First-principles data

Mn2Rh6B in Fm-3m
functional: r2SCAN+rVV10
remark: doubtful: it includes the strain energy of another functional's geometry
formation energy: -0.3 eV/atom